Formula & Symmetry & Theory & Remark & Result \\
\hline
Na$_{2}$Mg(SO$_{3}$)$_{2}$·2H$_{2}$O & #2 & r2SCAN+rVV10 & - & elastic modulus c$_{45}$ 2.4 GPa; elastic modulus c$_{46}$ 0.8 GPa; elastic modulus c$_{56}$ -1.4 GPa \\
La$_{2}$IrAgZn$_{4}$ intermetallic & #38 & r2SCAN & elastically unstable & elastic modulus c$_{11}$ 89.4 GPa; elastic modulus c$_{12}$ 82.4 GPa; elastic modulus c$_{13}$ 42.4 GPa; elastic modulus c$_{22}$ 130 GPa; elastic modulus c$_{23}$ 62.8 GPa; elastic modulus c$_{33}$ 134 GPa \\
barium thulium telluride BaTm$_{2}$Te$_{4}$ & #62 & r2SCAN+rVV10 & - & elastic modulus c$_{11}$ 78.6 GPa; elastic modulus c$_{12}$ 25.9 GPa; elastic modulus c$_{13}$ 29.5 GPa; elastic modulus c$_{22}$ 79.1 GPa; elastic modulus c$_{23}$ 33.9 GPa; elastic modulus c$_{33}$ 81.2 GPa \\
Al$_8$Fe$_4$Tm & I4/mmm & r2SCAN & - & elastic modulus c$_{11}$ 287 GPa; elastic modulus c$_{12}$ 38.1 GPa; elastic modulus c$_{13}$ 43.2 GPa; elastic modulus c$_{33}$ 270 GPa; elastic modulus c$_{44}$ 72.8 GPa; elastic modulus c$_{66}$ 79.2 GPa \\